[HSE06+D3] hcp Ar in P63/mmc: lowest zone-center optical phonon frequency (negative if imaginary) = 37.65 cm-1
[r2SCAN] B3 MgSe, ε_biax = -1.2% in the (111) plane (remark: without LO-TO splitting): highest-frequency Γ mode without LO–TO splitting = 279 cm-1
[r2SCAN+rVV10] Fm-3m ScS(100)/Fm-3m Co(100) junction: ideal work of separation = 2.01 J m-2, shortest interatomic distance across the interface = 2.20 angstrom, contact potential difference (CPD) = -1.75 eV
[r2SCAN+U] trigonal Ta2Mn4O9 in P-3c1, No. 165, neutral vacancy on the oxygen sublattice (V_{O}), 6f site (0.28, 0, 0.25), under O-rich conditions: change in net magnetisation = 0.0 μB
[r2SCAN] calcite-type InBO3, neutral vacancy on the oxygen sublattice (V_{O}): change in total cell magnetization due to one vacancy = 0.00 μB
[r2SCAN+rVV10 shifted to the HSE06 gap] orthorhombic InGdBa2Se5 in Cmc2_1, No. 36: computed absorption onset energy minus bandgap = 0.13 eV, direct absorption edge (α = 10 μm⁻¹) = 3.35 eV, absorption coefficient at 589 nm from direct transitions = 0.59 per μm, ideal solar cell efficiency for a 0.5 μm thick absorber with direct absorption only = 18.6 %
[r2SCAN+rVV10 and r2SCAN] WSe2 in P63mc (remark: signs depend on the cell's orientation): piezoelectric tensor component e15 = -0.01 C m⁻², piezoelectric tensor component e31 = 0.00 C m⁻², piezoelectric tensor component e33 = -0.04 C m⁻²
[r2SCAN+rVV10 with HSE06 band edges] triclinic C16H15NO3S2 in P-1, No. 2, substitutional fluorine on the oxygen site (F_{O}), 2i Wyckoff site with reduced coordinates (0.31, 0.59, 0.28): ε(1+/0) − Ev = 0.46 eV, Ec − ε(1+/0) = 2.89 eV, ε(0/1-) − Ev = 0.87 eV, Ec − ε(0/1-) = 2.48 eV
[PET-MAD-S 1.6 (machine-learned potential)] AlCu3 in Pmmn: average volume per atom = 12.0 A^3/atom
[r2SCAN] cubic IrMnTiZr in F-43m, No. 216: shear modulus G = 90.4 GPa, modulus of elasticity = 236 GPa, Poisson's ratio = 0.31, density ρ = 10.4 g/cc, inverse volume compressibility = 202 GPa, AU = 0.42
[r2SCAN] monoclinic LiSbTe3O12 in P2, No. 3: electron effective mass along the b axis = 0.41 mₑ, electron mass 3° off the c-axis = 0.45 mₑ, effective electron mass at 3° to the a* axis = 0.56 mₑ
[HSE06] monoclinic BaTeBr6 in C2/m, No. 12: computed band gap = 1.71 eV